Computed values

Formula  Space group  Theory  Result
hexagonal Mg₄Ir₂AlSi  P-6m2, No. 187  r2SCAN meta-GGA  N(EF) with SOC 0.37 per eV per atom; atomisation energy per atom including spin-orbit effects 4.06 eV/atom
monoclinic RaTeSe₂  Pm, No. 6  r2SCAN+rVV10  N(EF) with SOC 0.05 per eV per atom
tetragonal Nb₃Ru₂Au  P4/mmm, No. 123  r2SCAN meta-GGA  N(EF) with SOC 0.75 per eV per atom
orthorhombic Ba₄SbS₂  Cmcm, No. 63  r2SCAN+rVV10  N(EF) with SOC 0.10 per eV per atom